Simulation summary

a (110)-oriented gamma-Ni surface (a half layer of Ni termination above Ni) was studied in DFT (r2SCAN), where its mean tensile surface stress (τ_11 + τ_22)/2 equals 2.1 N/m.
Within DFT (r2SCAN), the (101) surface of EuPdGa3 (Cmcm) (ending in Ga over EuPdGa) is found to have a mean tensile surface stress (τ_11 + τ_22)/2 of 1.1 N/m.
Within DFT (r2SCAN), a (0001)-oriented YMn₆Ge₆ surface (P6/mmm, hexagonal) (a half layer of Ge termination above Ge) is found to have a mean tensile surface stress (τ_11 + τ_22)/2 of 1.0 N/m.
Within DFT (r2SCAN), a (001)-oriented BaPdSn surface (P2₁/c, monoclinic) (BaSn termination above Pd) is found to have a mean tensile surface stress (τ_11 + τ_22)/2 of 0.7 N/m.